First-principles data

monoclinic K3Ta2MoO9 (space group C2/m) by r2SCAN+U -> volume of the unit cell 378.6 Å³, number of atoms in the cell 30
tetragonal Rb4PuO5 (space group I4/m) by r2SCAN meta-GGA -> volume of the unit cell 466.4 Å³, number of formula units Z 2
orthorhombic Nb2O5 (space group Ama2) by r2SCAN meta-GGA (remark: doubtful: the cells may differ in a second way, such as a distortion that only some of them made, so their differences needn't come from the stated change) -> volume of the unit cell 637.8 Å³, number of formula units Z 4
tetragonal YHfSn (space group P4/nmm) by r2SCAN meta-GGA -> volume of the unit cell (6 atoms) 155.0 Å³
trigonal Cd4Zn2STe5 (space group P3m1) by PET-OMat-S+D3(BJ) (machine-learned potential) -> volume of the unit cell 371.4 Å³, number of formula units Z 1
tetragonal PbPt2Se3 (space group P41212) by r2SCAN meta-GGA -> volume of the unit cell (24 atoms) 647.3 Å³, volume per atom 26.97 Å³
hexagonal Bi2Ge3O9 (space group P63/m) by r2SCAN meta-GGA -> volume of the unit cell (Z = 2) 420.6 Å³
khatyrkite (CuAl2) by revTPSS -> volume of the unit cell 173.0 Å³, number of atoms in the cell 12
monoclinic HfTi6N7 (space group C2/m) by SevenNet-0 (machine-learned potential) -> volume of the unit cell 278.3 Å³, number of formula units Z 2
trigonal TiNb3C2As2 (space group P3m1) by PET-MAD-S 1.6 (machine-learned potential) -> volume of the unit cell 112.7 Å³, number of atoms in the cell 8
orthorhombic Ge5Si3O16 (space group Cmmm) by HSEsol -> volume of the unit cell 409.0 Å³, number of formula units Z 2
orthorhombic InV2O5 (space group Cmcm) by r2SCAN+U -> volume of the unit cell (32 atoms) 388.2 Å³
monoclinic Li2Nb3O3 (space group P2/m) by r2SCAN meta-GGA -> volume of the unit cell 357.4 Å³, number of formula units Z 4
rhombohedral Ba2Au (space group R-3m) by r2SCAN meta-GGA -> volume of the unit cell (hexagonal axes, Z = 3) 452.2 Å³
monoclinic La8IrPt2C (space group P2/m) by r2SCAN meta-GGA -> volume of the unit cell 389.9 Å³, number of atoms in the cell 12
trigonal Pb3HgS4 (space group P3m1) by r2SCAN meta-GGA -> volume of the unit cell 260.0 Å³, number of atoms in the cell 8
orthorhombic Cu3InO3 (space group Pnna) by r2SCAN+rVV10 -> volume of the unit cell 693.8 Å³, number of formula units Z 8
monoclinic Ta2W3N5 (space group Cm) by MACE-MPA-0 (machine-learned potential) -> volume of the unit cell (20 atoms) 205.8 Å³, volume per atom 10.29 Å³
Mn2GeS4 (space group Pnma) by r2SCAN+rVV10 -> volume of the unit cell (Z = 4) 557.8 Å³
orthorhombic ZnCd2S3 (space group Cmc21) by Stillinger-Weber (force field) -> volume of the unit cell (24 atoms) 553.1 Å³
C8H6N2S6 (space group P21/c) by HSE06+D3 -> volume of the unit cell (Z = 2) 624.4 Å³
SrBiO3 (space group P21/c) by r2SCAN meta-GGA -> volume of the unit cell 309.6 Å³, number of atoms in the cell 20, volume per atom 15.48 Å³
hexagonal GdCdBi2 (space group P6/mmm) by PBE+U -> volume of the unit cell 736.3 Å³, number of formula units Z 6
rhombohedral Hg2Zn3STe4 (space group R3m) by r2SCAN meta-GGA -> volume of the unit cell (hexagonal axes) 880.0 Å³, number of atoms in the cell 30